First-principles data

Compound & Symmetry & Method & Result \\
\hline
LuYIn2O6 & No. 44 & r2SCAN+D3(BJ) & unit-cell volume (Z = 2) 262.1 Å³ \\
HgIn4Te2Se & P2/m & r2SCAN+rVV10 & volume of the conventional unit cell (Z = 1) 221.2 Å³ \\
pyrite-type SiO2 & - & WC & unit cell volume (Z = 4) 88.87 Å³; volume per atom 7.406 Å³ \\
InAlSb2 & P3m1 & DFT (PBEsol) & unit cell volume 127.4 Å³; number of formula units Z 1 \\
Zn2NCl & Pna21 & r2SCAN+rVV10 & unit-cell volume (Z = 4) 262.1 Å³ \\
Sr2CuZn & No. 160 & DFT (r2SCAN) & unit cell volume (hexagonal axes, 12 atoms) 393.7 Å³; volume per atom 32.81 Å³ \\
EuCl2·2H2O & No. 15 & r2SCAN+D3 & unit-cell volume 467.3 Å³; number of formula units Z 4 \\
U3FePt2Ga3 & No. 174 & PET-OMat-S (machine-learned potential) & unit cell volume (Z = 1) 165.9 Å³ \\
NbSe2Br2 & No. 12 & r2SCAN+D4 & unit cell volume (Z = 4) 524.4 Å³; volume per atom 26.22 Å³ \\
BiI3 & No. 162 & PET-OMAD-S+D3(BJ) (machine-learned potential) & volume of the conventional unit cell 302.0 Å³; number of atoms in the cell 8; volume per atom 37.75 Å³ \\
Cd2SeTe & No. 156 & bond-order (force field) & volume of the unit cell 122.7 Å³; number of atoms in the cell 4 \\
Ru5Ni2 & No. 166 & PET-OMat-S (machine-learned potential) & unit cell volume (hexagonal axes, Z = 3) 275.5 Å³ \\